DFT results

Compound; Symmetry; System; Theory; Remark; Result
K4Cu4SeS3; Imm2, no. 44; -2.4% biaxial strain in the (010) plane; DFT-PBEsol; -; lowest optical phonon at the zone centre (negative if imaginary) 58.66 cm⁻¹
CdHgSe2; R3m; -; DFT (r2SCAN); -; "lowest optical phonon at the zone centre (negative if imaginary) 24.90 cm⁻¹; lattice thermal conductivity across the c axis at 300 K 1.424 W/(m K)"
ZrMoTe4; Pmmn, no. 59; -; r2SCAN+rVV10; -; lowest optical phonon at the zone centre (negative if imaginary) 18.04 cm⁻¹
NiGe; P4/nmm, no. 129; -; HISS; -; lowest optical phonon at the zone centre (negative if imaginary) 129.1 cm⁻¹
Hf2ZrSSe5; Cm, no. 8; +2% biaxial strain in the (001) plane, other dimensions held; MACE-MPA-0+D3(BJ) (machine-learned potential); -; lowest optical phonon at the zone centre (negative if imaginary) 53.21 cm⁻¹
HfSiS4; I41/amd; -; r2SCAN+D3(BJ); -; "lowest optical phonon at the zone centre (negative if imaginary) -54.52 cm⁻¹; mean electronic relative permittivity 7.582; long-wavelength refractive index (mean over directions) 2.753; birefringence (extraordinary less ordinary index) 0.232"
InFeB2O6; R-3; +2% uniaxial strain along [11-20]; hybrid DFT (HSE06); not the ground state; lowest optical phonon at the zone centre (negative if imaginary) 177.6 cm⁻¹
Nb2WAlC2; P63mc, no. 186; -; DFT-PBEsol; -; "lowest optical phonon at the zone centre (negative if imaginary) 55.86 cm⁻¹; resistivity from phonons at 300 K (in the basal plane) 42.07 μΩ cm; resistivity from phonons at 300 K (along c) 116.1 μΩ cm; electron-phonon coupling constant λ 0.591; electrons' mean free path at 300 K 3.260 nm"
Co2NiAl3; C2/m; -1.5% biaxial strain in the (001) plane; PET-OMat-S (machine-learned potential); -; lowest optical phonon at the zone centre (negative if imaginary) 154.4 cm⁻¹
ZrRhPdAu; Pmmm, no. 47; -; MACE-MPA-0 (machine-learned potential); -; lowest optical phonon at the zone centre (negative if imaginary) 114.2 cm⁻¹
Nb2VCu; Ama2, no. 40; -; SevenNet-0 (machine-learned potential); -; lowest optical phonon at the zone centre (negative if imaginary) 105.4 cm⁻¹
CdHg3Te4; Amm2, no. 38; +1.8% shear strain between [001] and [100]; DFT (r2SCAN); -; lowest optical phonon at the zone centre (negative if imaginary) 16.44 cm⁻¹
Sr4Te3; R-3m, no. 166; at 1.5 GPa; PET-OMat-S+D3(BJ) (machine-learned potential); -; lowest optical phonon at the zone centre (negative if imaginary) 43.33 cm⁻¹
Be2PN3; Cmc21, no. 36; +0.75% uniaxial strain along [001]; DFT (r2SCAN); -; "lowest optical phonon at the zone centre (negative if imaginary) 330.9 cm⁻¹; mean electronic relative permittivity 4.354; long-wavelength refractive index (mean over directions) 2.087"
Cu5PS4Cl2; Amm2, no. 38; -; MACE-MPA-0 (machine-learned potential); -; lowest optical phonon at the zone centre (negative if imaginary) -41.60 cm⁻¹
CrCdInF6; P312, no. 149; -; hybrid DFT (HSE06); -; lowest optical phonon at the zone centre (negative if imaginary) 49.38 cm⁻¹
C10H6S2; P-1, no. 2; at 3 GPa; rVV10; -; lowest optical phonon at the zone centre (negative if imaginary) 51.77 cm⁻¹
CaMgAsI; R-3m, no. 166; -; r2SCAN+D3(BJ); -; lowest optical phonon at the zone centre (negative if imaginary) 41.10 cm⁻¹
GaAl3N3P; Cm, no. 8; +3% biaxial strain in the (010) plane; DFT-PBEsol; -; lowest optical phonon at the zone centre (negative if imaginary) 136.4 cm⁻¹
CaLaRu2Sn2; P4mm; +4.5% biaxial strain in the (001) plane, other dimensions held; HSE12s; -; lowest optical phonon at the zone centre (negative if imaginary) 74.70 cm⁻¹
V5CrFe4; P4/mmm, no. 123; -; rVV10; doubtful; lowest optical phonon at the zone centre (negative if imaginary) 72.07 cm⁻¹
Cu2GeTe3; Imm2, no. 44; +1% biaxial strain in the (010) plane; DFT (r2SCAN); -; lowest optical phonon at the zone centre (negative if imaginary) 49.70 cm⁻¹
SnS2; Pbcn, no. 60; -; DFT-PBEsol; -; lowest optical phonon at the zone centre (negative if imaginary) 40.87 cm⁻¹
BaScHg2Al2; P-3m1, no. 164; -; DFT-PBEsol; -; lowest optical phonon at the zone centre (negative if imaginary) 59.47 cm⁻¹